At the r2SCAN+rVV10 level, the (1 1 0) face of antifluorite rubidium selenide [Fm-3m] (terminated by half a plane of Rb2Se, with Rb2Se beneath) shows a calculated surface electronic gap of 1.67 eV.